Calculated properties

| Formula | Space group | System | Functional | Remark | Result |
|---|---|---|---|---|---|
| CuCdAlS$_{3}$ (copper cadmium aluminum sulfide) | #8 | - | r²SCAN + SOC | The undoped crystal's own electrons and holes change the coefficient by 10 μV/K or more up to 10¹⁸ per cm³ at 900 K, and the second set's often at heavier doping and lower temperature too. Those values hang on the gap, and on giving electrons and holes the same relaxation time. r2SCAN usually makes a gap too narrow. HSE06 gives these bands a gap of 1.93 eV | intrinsic carrier density at 600 K 1.6e+15 cm^-3; intrinsic carrier density at 900 K 9.2e+16 cm^-3 |
| Sr2Ag4Sn3Sb | P-4m2 | - | r2SCAN | - | shortest Ag–Sn bond length 2.70 Å; shortest Ag–Sb bond length 2.86 Å; shortest Sr–Sn bond length 3.58 Å |
| Dy$_{21}$Cs$_{6}$S$_{34}$Cl | #12 | - | r²SCAN+rVV10 | - | effective mass of holes in the b direction 1.5 m0; out-of-plane hole effective mass (⊥ ab) 2.6 m0; hole effective mass along [100] 32 m0 |
| NiPtO3 | R-3 | - | r²SCAN+U shifted to the HSE06 gap | - | static index of refraction (electronic only) 2.53; ion-clamped dielectric constant 6.40; refractive index n (λ = 589 nm) 2.66; optical birefringence (λ → ∞) 0.054; optical birefringence at 589 nm 0.054; Abbe number 15 |
| Ba$_{2}$InZrTe$_{5}$ (barium indium zirconium telluride) | #36 | - | r²SCAN+rVV10 | - | Zr spin moment magnitude (with SOC) 0.47 Bohr magnetons |
| Sr$_{3}$GaN$_{3}$ (strontium gallium nitride) | #176 | Sr$_{\mathrm{Ga}}$ center, growth conditions most conducive to defect formation | r²SCAN with HSE06 band edges | - | formation energy at the VBM for charge state +1 2.43 eV; formation energy at the VBM for charge state 0 3.15 eV; formation energy at the VBM for charge state -1 4.22 eV |
| Co$_{2}$VO$_{5}$ (cobalt vanadium oxide) | #58 | - | r²SCAN+U | - | max. atomic moment 2.41 Bohr magnetons; J$_{s}$ 0.57 T; energy change from FM to the most stable non-FM ordering 1 meV per magnetic atom |
| NbSBr2 | C2 | - | rev-vdW-DF2 | - | atomic volume 26.0 Å³ per atom |
| LaMg2TaN4 | Pmn21 | - | r2SCAN | signs depend on the cell's orientation | r33 Pockels coefficient 3.39 pm/V; r51 Pockels coefficient -1.49 pm/V; r13 Pockels coefficient -1.12 pm/V; r42 Pockels coefficient -0.92 pm/V; r23 Pockels coefficient -0.54 pm/V |
| Eu-Ag-Al-Ga compound Eu$_{2}$Ag$_{6}$AlGa$_{3}$ | #187 | - | r2SCAN | - | frequency of the lowest Γ-point optical mode (negative values denote imaginary frequencies) 44.70 cm^-1 |
| K$_{2}$Cu$_{2}$OsO$_{6}$ (potassium copper osmium oxide) | #166 | - | r²SCAN+U | - | V$_{zz}$(K) 0.22 ×10²¹ V/m²; (V$_{xx}$ − V$_{yy}$)/V$_{zz}$ at the K site 0.00; magnitude of C$_{Q}$(K) 0.324 MHz; position of the highest-frequency peak in the potassium NQR spectrum 0.162 MHz; V$_{zz}$(Cu) 10.9 ×10²¹ V/m²; (V$_{xx}$ − V$_{yy}$)/V$_{zz}$ at the Cu site 0.00 |
| ZrVBr$_{6}$ (zirconium vanadium bromide) | #162 | - | HSE06 | - | theoretical bandgap energy 2.44 eV |